First-principles data

Crystal, Space group, Method, Volume of the conventional unit cell [Å³], Number of formula units Z
beta-Ge3N4, P63/m, PET-MAD-S 1.6 (machine-learned potential), 172.3, 2